InGa<sub>2</sub>Al<sub>3</sub>Sb<sub>6</sub> [P3m1], biaxially strained by -2% in the (11-20) plane by AM05 => ΔE vs. the undeformed cell 7.875 meV atom⁻¹, ⟨σ<sub>∥</sub>⟩ (tension positive) -2.105 GPa
Ta<sub>3</sub>Ti<sub>2</sub>W<sub>3</sub> [Immm], under uniaxial strain of -1.6% in the [001] direction by EAM (force field) => ΔE vs. the undeformed cell 3.176 meV atom⁻¹, uniaxial stress σ (positive in tension) -3.709 GPa
Li<sub>4</sub>RaSb<sub>2</sub> [R-3m], biaxially strained by -1% in the (0001) plane by DFT (PBEsol) => ΔE vs. the undeformed cell 1.243 meV atom⁻¹, ⟨σ<sub>∥</sub>⟩ (tension positive) -0.822 GPa
wurtzite indium monoantimonide, -4.5% biaxial strain parallel to (0001), zero out-of-plane strain by DFT (r2SCAN) (remark: doubtful: two programs disagree under PBEsol) => ΔE vs. the undeformed cell 53.47 meV atom⁻¹
scheelite-type yttrium vanadate [I4<sub>1</sub>/a], -3% biaxial strain parallel to (100), zero out-of-plane strain by DFT (PBEsol) => ΔE vs. the undeformed cell 24.00 meV atom⁻¹, ⟨σ<sub>∥</sub>⟩ (tension positive) -11.80 GPa
Sr4Sb2O [I4mm], +1% uniaxial strain along [001] by SevenNet-0+D3(BJ) (machine-learned potential) (remark: doubtful) => ΔE vs. the undeformed cell 0.531 meV atom⁻¹, uniaxial stress σ (positive in tension) 0.567 GPa
SnCdSSe [P2/m], -2.4% biaxial strain in the (001) plane, other dimensions held by PET-OMAD-S (machine-learned potential) => ΔE vs. the undeformed cell 11.97 meV atom⁻¹, ⟨σ<sub>∥</sub>⟩ (tension positive) -3.631 GPa
Cd2SnSiP4 [I-4], +2.4% biaxial strain in the (110) plane, other dimensions held by mBEEF => ΔE vs. the undeformed cell 12.72 meV atom⁻¹, ⟨σ<sub>∥</sub>⟩ (tension positive) 3.620 GPa
L10 PtMn, under uniaxial strain of +1.5% in the [100] direction by DFT (PBEsol) => ΔE vs. the undeformed cell 2.318 meV atom⁻¹, uniaxial stress σ (positive in tension) 3.624 GPa
NaDyS<sub>2</sub> [R-3m], biaxially strained by -1% in the (11-20) plane by MACE-MPA-0 (machine-learned potential) => ΔE vs. the undeformed cell 1.295 meV atom⁻¹, ⟨σ<sub>∥</sub>⟩ (tension positive) -0.905 GPa
ordered Mg<sub>0.2</sub>Cd<sub>0.4</sub>Hg<sub>0.4</sub>Se [I-4m2], biaxially strained by +0.8% in the (001) plane by DFT (PBEsol) => ΔE vs. the undeformed cell 0.410 meV atom⁻¹, ⟨σ<sub>∥</sub>⟩ (tension positive) 0.317 GPa
HfTi<sub>2</sub>VO<sub>8</sub> [C222], biaxially strained by -0.8% in the (100) plane by PET-OMat-S (machine-learned potential) => ΔE vs. the undeformed cell 0.898 meV atom⁻¹, ⟨σ<sub>∥</sub>⟩ (tension positive) -1.549 GPa
Y<sub>3</sub>ScO<sub>6</sub> [R3], under uniaxial strain of +0.8% in the [0001] direction by r2SCAN+D3(BJ)-ATM => ΔE vs. the undeformed cell 0.398 meV atom⁻¹, uniaxial stress σ (positive in tension) 1.173 GPa
rutile tin(IV) oxide, applied [110]–[001] shear of +2.25% by hybrid DFT (HSE06) => ΔE vs. the undeformed cell 1.917 meV atom⁻¹, shear stress component 2.269 GPa
double perovskite Ba<sub>2</sub>UZnO<sub>6</sub>, biaxially strained by +4.5% in the (001) plane by DFT (r2SCAN) => ΔE vs. the undeformed cell 23.82 meV atom⁻¹, ⟨σ<sub>∥</sub>⟩ (tension positive) 5.163 GPa
KNaPH [P3m1], under uniaxial strain of +3% in the [11-20] direction, other dimensions fixed by PET-OMat-S (machine-learned potential) => ΔE vs. the undeformed cell 2.518 meV atom⁻¹, uniaxial stress σ (positive in tension) 1.099 GPa
CuAlCOCl<sub>4</sub> [P-1], under uniaxial strain of -1% in the [100] direction by PET-OMat-S+D3(BJ) (machine-learned potential) => ΔE vs. the undeformed cell 0.232 meV atom⁻¹, uniaxial stress σ (positive in tension) -0.190 GPa
ordered Hg<sub>0.8</sub>Zn<sub>0.2</sub>Se<sub>0.4</sub>Te<sub>0.6</sub> [Imm2], applied [001]–[010] shear of +4.5% by HSEsol => ΔE vs. the undeformed cell 4.667 meV atom⁻¹, shear stress component 1.106 GPa
AgCuInGaSe4 [I-4], +3% biaxial strain in the (100) plane by DFT (r2SCAN) => ΔE vs. the undeformed cell 7.821 meV atom⁻¹, ⟨σ<sub>∥</sub>⟩ (tension positive) 1.689 GPa
AgIn<sub>3</sub>As<sub>2</sub>Te<sub>2</sub> [P-4m2], applied [001]–[100] shear of +2.25% by PET-OMat-S (machine-learned potential) => ΔE vs. the undeformed cell 1.219 meV atom⁻¹, shear stress component 0.533 GPa
FeTi2Ga2 [P4/mbm], +1.5% biaxial strain in the (001) plane by DFT (PBEsol) (remark: doubtful) => ΔE vs. the undeformed cell 4.202 meV atom⁻¹
TiSi3C4 [Pmm2], +0.5% biaxial strain in the (001) plane by r2SCAN+D3(BJ)-ATM => ΔE vs. the undeformed cell 0.599 meV atom⁻¹, ⟨σ<sub>∥</sub>⟩ (tension positive) 1.751 GPa
Ba<sub>4</sub>SrAu<sub>2</sub>S<sub>7</sub>O [Cm], biaxially strained by +1.5% in the (100) plane by DFT (r2SCAN) => ΔE vs. the undeformed cell 1.713 meV atom⁻¹, ⟨σ<sub>∥</sub>⟩ (tension positive) 0.666 GPa
orthorhombic platinum monogermanide, +3% biaxial strain parallel to (001), zero out-of-plane strain by PET-OMat-S (machine-learned potential) => ΔE vs. the undeformed cell 28.14 meV atom⁻¹, ⟨σ<sub>∥</sub>⟩ (tension positive) 8.099 GPa
Zn3MoO6 [R3], -1% biaxial strain in the (0001) plane by DFT (PBEsol) => ΔE vs. the undeformed cell 1.911 meV atom⁻¹, ⟨σ<sub>∥</sub>⟩ (tension positive) -2.909 GPa
zirconium orthogermanate [P4/nbm], biaxially strained by +1% in the (001) plane by r2SCAN+D3(BJ) => ΔE vs. the undeformed cell 2.875 meV atom⁻¹, ⟨σ<sub>∥</sub>⟩ (tension positive) 4.421 GPa
D022 tantalum trialuminide [I4/mmm], +2% biaxial strain parallel to (001), zero out-of-plane strain by MACE-MPA-0 (machine-learned potential) => ΔE vs. the undeformed cell 14.56 meV atom⁻¹, ⟨σ<sub>∥</sub>⟩ (tension positive) 7.260 GPa
In2PAs [P3m1], -1.2% biaxial strain in the (0001) plane by DFT (r2SCAN) => ΔE vs. the undeformed cell 3.353 meV atom⁻¹, ⟨σ<sub>∥</sub>⟩ (tension positive) -1.682 GPa
Rb4I3BrF4 [Amm2], +1.5% uniaxial strain along [001], other dimensions held by WC => ΔE vs. the undeformed cell 1.416 meV atom⁻¹, uniaxial stress σ (positive in tension) 1.039 GPa
FeSbSe [P2<sub>1</sub>/c], biaxially strained by -2.4% in the (001) plane by DFT (PBEsol) => ΔE vs. the undeformed cell 21.31 meV atom⁻¹, ⟨σ<sub>∥</sub>⟩ (tension positive) -8.418 GPa
Zr<sub>3</sub>InN [Pm-3m], under uniaxial strain of -3% in the [001] direction, other dimensions fixed by BEEF-vdW (remark: doubtful) => ΔE vs. the undeformed cell 6.783 meV atom⁻¹
Pb4SnSTe4 [I4/mmm], -2.4% uniaxial strain along [001] by DFT (PBEsol) => ΔE vs. the undeformed cell 8.109 meV atom⁻¹, uniaxial stress σ (positive in tension) -3.571 GPa